Calculated properties

In2O in Pn-3m by DFT-PBEsol => cell volume V 127.1 Å³, number of formula units Z 2
YAgZn in C2/m by DFT-r2SCAN => volume of the unit cell (12 atoms) 249.6 Å³
WDyB3 in P2_1/m, no. 11 by DFT-PBE => volume of the unit cell 115.1 Å³, number of formula units Z 2, volume per atom 11.51 Å³
ZnCdSe2 in R3m, no. 160 by PBE+U => unit-cell volume (hexagonal axes) 320.3 Å³, number of formula units Z 3
Mo2ZrHfS8 in Pm, no. 6 by PBE+D3(BJ) => volume of the unit cell 228.4 Å³, number of atoms in the cell 12
AlGaInLuO6 in Cm, no. 8 by DFT-PBE => unit-cell volume 237.3 Å³, number of atoms in the cell 20
MoNbSi in P-62m, no. 189 by r2SCAN+SOC => conventional cell volume 138.3 Å³, number of formula units Z 3
Ac3InS6 in Cmc21 by r2SCAN+rVV10 => volume of the conventional unit cell (Z = 4) 1166 Å³, volume per atom 29.14 Å³